Computed values

formula & space group & system & method & result \\
\hline
orthorhombic silver copper sulfide (010) covered by orthorhombic LaRh(010) & - & - & r²SCAN+rVV10 & shortest distance across 2.39 Å; interface dipole -2.26 eV \\
Zr2FeRh & P4/mmm & - & DFT (r2SCAN) & density 8.325 g/cm³; mean distance to the nearest neighbour 2.790 Å; lattice constant a 3.236 Å; lattice constant c 6.498 Å; shortest distance from Rh to another atom 2.840 Å \\
BaBi₂O₆ & #162 & Cl substituting for O (ClO), host decomposition products as atomic reservoirs & r²SCAN with HSE06 band edges & formation energy with Fermi level in mid gap 1.01 eV \\
MnIn2F4 & I4/mmm & - & r²SCAN+U & electron density of states mass 1.1 m_e; effective density of conduction states at 300 K 2.7e+19 per cm³; distance to the next conduction band of its spin 0.10 eV; hole mass 5.1 m_e; hole density of states mass 9.7 m_e; effective density of valence states at 300 K 7.6e+20 per cm³ \\
Ti₃Ga₅ & #47 & - & DFT (PBEsol) & bulk modulus 118 GPa \\
CaAuSn₂ & #63 & - & DFT (r2SCAN) & electrons per atom (filled shells, Au 5d) 9.6; band centre from the Fermi level (filled shells, Au 5d) -5.40 eV; electrons per atom (filled shells, Sn 5s) 1.7; band centre from the Fermi level (filled shells, Sn 5s) -7.47 eV; electrons per atom (filled shells, Sn 5p) 3.0; band centre from the Fermi level (filled shells, Sn 5p) -3.23 eV \\
AlMoO₃ & #11 & - & r²SCAN+U & isochoric specific heat at 298 K 0.511 J/(g K) \\
I-Cu2WS4 & I-42m & Mg on Cu's site, in the growth that favours it most & r²SCAN+rVV10 with HSE06 band edges & formation energy with Fermi level in mid gap 2.28 eV \\
AlBN₂ & #160 & at 1.5 GPa & hybrid DFT (HSE06) & calculated band gap 4.5 eV \\
Ta3WN4 & P-6m2 & - & DFT (r2SCAN) & phonon-limited resistivity at 300 K 28 μΩ cm \\
La2AgZn4In3 & P-4m2 & - & DFT (r2SCAN) & density 7.36 g/cm³ \\
Sr2Rh4CuSn3 & P-4m2 & - & DFT (r2SCAN) & colour CIELAB (L*) 78; colour CIELAB (a*) 1; colour CIELAB (b*) 3; colour CIELAB (C*) 3 \\